HISS run on ZrCoNi6 [P4/mmm, #123] (remark: another spin order may be lower) finished: net magnetic moment = 4.49 μB/formula unit
r2SCAN+rVV10 run on Al3PS3 [Pmn21, #31] finished: net magnetic moment = 0.00 μB/formula unit
r²SCAN run on Cs2Se2O5 [C2/c, #15] finished: net magnetic moment = 0.00 μB/formula unit
r²SCAN run on Ti6ZnSn [P-6m2, #187] finished: net magnetic moment = 0.07 μB/formula unit